DFT results

formula, symmetry, theory, result
Pt2PdSi, Cmcm, r²SCAN, cell volume (Z = 4) 236.5 Å³
Cu1 O4 Sr2, No. 2, r2SCAN+U+rVV10, conventional cell volume (Z = 2) 198.8 Å³
BiGaS3, P21/m, PET-OMAD-S (machine-learned potential), volume of the unit cell (Z = 2) 252.0 Å³; volume per atom 25.20 Å³
Cr1 F6 Mg1 Rb1, No. 74, r2SCAN+U, cell volume (36 atoms) 531.7 Å³
Ge1 P1 Rb1, No. 160, HSE06+D3, volume of the unit cell (hexagonal axes) 228.2 Å³; number of atoms in the cell 9
Te2S, C2, r²SCAN, unit-cell volume 192.5 Å³; number of atoms in the cell 6
calcium orthostannate, No. 139, mBEEF, unit cell volume (14 atoms) 195.5 Å³; volume per atom 13.96 Å³
Cd4 S3 Se2 Sn1, No. 44, PET-OMAD-S (machine-learned potential), cell volume 428.7 Å³; number of atoms in the cell 20
F2 Tl1 V1, No. 166, CHGNet 0.3.0 (machine-learned potential), "volume of the conventional unit cell (hexagonal axes, 12 atoms) 255.7 Å³"
As2 B5 N3, No. 44, GGA-PBEsol, unit cell volume 171.3 Å³; number of atoms in the cell 20
NbTcO6, R3, r2SCAN+rVV10, volume of the conventional unit cell (hexagonal axes) 307.2 Å³; number of atoms in the cell 24
Ga2 Se1 Y2, No. 166, TM, "volume of the unit cell (hexagonal axes, 15 atoms) 326.2 Å³"
MnCo2, P-3m1, GGA-PBEsol, volume of the conventional unit cell 30.27 Å³; number of formula units Z 1
calcium tin oxide, No. 148, GGA-PBE, "unit cell volume (hexagonal axes, Z = 6) 414.3 Å³; volume per atom 13.81 Å³"
Nb1 Pt2 Se6 Ta1 Te2, No. 156, rVV10, unit cell volume (24 atoms) 580.5 Å³; volume per atom 24.19 Å³
Ga3 O6 V1, No. 33, r2SCAN+U, unit-cell volume 411.6 Å³; number of formula units Z 4; volume per atom 10.29 Å³
F13 K2 V4, No. 139, r²SCAN, conventional cell volume 498.9 Å³; number of formula units Z 2
Ge1 O4 Si1, No. 20, MACE-MPA-0 (machine-learned potential), unit cell volume 376.2 Å³; number of formula units Z 4
Li1 Lu1 S2, No. 166, PET-OMat-S (machine-learned potential), "unit-cell volume (hexagonal axes, Z = 3) 233.7 Å³"
K4InI4Br, Cm, GGA-PBEsol, volume of the unit cell 817.0 Å³; number of atoms in the cell 20; volume per atom 40.85 Å³
zirconium monoarsenide, No. 160, MACE-MPA-0 (machine-learned potential), "unit cell volume (hexagonal axes, Z = 6) 245.2 Å³"
Ni1 Pt2 Rh9, No. 123, r²SCAN, cell volume V (12 atoms) 165.6 Å³
silver indium telluride, No. 122, r²SCAN, cell volume V 544.9 Å³; number of atoms in the cell 16; volume per atom 34.05 Å³
SrPd3Sn2, P6/mmm, r²SCAN, conventional cell volume (6 atoms) 129.3 Å³; volume per atom 21.55 Å³